DFT results

zirconium hafnium oxide glass (Zr₀.₈₅Hf₀.₁₅O₂) / r2SCAN+rVV10 (remark: a learned potential made the glass; this method failed its lab check; its conductivities tend to be low) / Allen-Feldman thermal conductivity (100 K) 0.472 W/(m K) / Allen-Feldman thermal conductivity (150 K) 0.676 W/(m K) / Allen-Feldman thermal conductivity (200 K) 0.823 W/(m K) / Allen-Feldman thermal conductivity (250 K) 0.925 W/(m K) / Allen-Feldman thermal conductivity (400 K) 1.08 W/(m K) / Allen-Feldman thermal conductivity (500 K) 1.13 W/(m K)
Mg₂Pt₅B [I4mm, No. 107] / DFT-r2SCAN / electrons per atom (filled shells, Pt 5d) 9.1 / band centre from the Fermi level (filled shells, Pt 5d) -3.43 eV / electrons per atom (filled shells, B 2p) 2.5 / band centre from the Fermi level (filled shells, B 2p) -5.38 eV